FeIrCl6 (space group P-31c, No. 163)
functional: r2SCAN+U+rVV10
unit cell volume: 357.3 Å³
number of formula units Z: 2

Pb2CdTeSe2 (space group C2, No. 5)
functional: MS-PBEl
volume of the unit cell (12 atoms): 351.0 Å³